DFT results

1. ThCuAs2 (P4/nmm): r2SCAN+rVV10 r2SCAN+rVV10 work of adhesion W_ad with Mg(0001) 1.86 J/m²